First-principles data

Al1 C1 Y2 Zn1 (P4/mmm) | HSE | formation energy: -0.39 eV/atom
F1 O4 P1 Pu1 (Pnma) | r²SCAN | formation energy: -3.09 eV/atom
Hf1 O1 Ti1 (P2/c), 2 + 2 superlattice | SevenNet-0 (machine-learned potential) | formation energy: -1.87 eV/atom
Ag1 Li1 O3 Ti1 (C2/m) | HSE | formation energy: -2.21 eV/atom
Ag1 Sr2 Zn7 (P-4m2) | r²SCAN | formation energy: -0.23 eV/atom
Ba2Sc2AsP (Imma) | HSE | formation energy: -1.07 eV/atom
Hg1 Mg1 Se4 Sn2 (Imma), Imma order with 62% unlike pairs | HSE (remark: doubtful: it includes the strain energy of another functional's geometry) | formation energy: -0.52 eV/atom
Ti3BiN (Pm-3m) | r²SCAN | formation energy: -0.78 eV/atom
C10H12N4O5S (P1) | r²SCAN+rVV10 | formation energy: -0.38 eV/atom
As1 Ga3 Se2 Te1 (Cm) | rev-vdW-DF2 | formation energy: -0.41 eV/atom
P1 Sc4 Se1 Te2 (P2/m) | r²SCAN | formation energy: -1.59 eV/atom
Ag8 Al2 Zn3 (C2/m) | r²SCAN | formation energy: 0.03 eV/atom
N1 Ni2 V3 (P4132) | r²SCAN | formation energy: -0.61 eV/atom
Au4 Bi1 Sb1 Tl2 (Fmmm) | PET-MAD-S 1.6 (machine-learned potential) | formation energy: 0.02 eV/atom
Al1 Fe1 Ru1 V1 (F-43m) | r²SCAN | formation energy: -0.47 eV/atom
Fe1 Ta1 Te2 (P3m1), 2D sheet, 1 layer | optB86b-vdW (remark: doubtful: it includes the strain energy of another functional's geometry) | formation energy: -0.14 eV/atom
La1 Li1 Se2 (P21/c) | r²SCAN | formation energy: -2.00 eV/atom
Fr4Mg3H10 (Cmce) | r²SCAN | formation energy: -0.30 eV/atom
CsLiTiBr6 (P312) | r²SCAN+rVV10 | formation energy: -1.57 eV/atom
Ag1 La1 Ni4 (F-43m) | GGA-PBEsol | formation energy: -0.19 eV/atom
ThSn2N (P4/nmm) | r²SCAN+rVV10 | formation energy: -1.03 eV/atom
Al4 Au3 Ca2 In1 (P-4m2) | r²SCAN | formation energy: -0.61 eV/atom
Al1 Cu7 Zn4 (P-1) | r²SCAN | formation energy: -0.12 eV/atom
SrCa3Rh (Pm) | r²SCAN | formation energy: -0.20 eV/atom
Nb1 Ta3 V8 (P3m1) | r²SCAN | formation energy: -0.12 eV/atom
Mo1 Nb1 Si6 Ti1 (P2) | GGA-PBEsol | formation energy: -0.64 eV/atom
C16H22Br6F2P2Sn (P-1) | HSE06+D3(BJ) (remark: doubtful: it includes the strain energy of another functional's geometry) | formation energy: -0.32 eV/atom
Cu1 O1 Te1 Y1 (P4/nmm) | GGA-PBEsol | formation energy: -1.89 eV/atom
Mn1 Rh2 (C2/m) | GGA-PBEsol (remark: not the ground state) | formation energy: -0.06 eV/atom
Mg1 O6 Pd1 V2 (P1) | r²SCAN | formation energy: -2.23 eV/atom
TaGe2 (P6222) | r²SCAN+rVV10 | formation energy: -0.24 eV/atom
Al2 Ir2 Mn3 Ti1 (P-4m2) | r²SCAN | formation energy: -0.65 eV/atom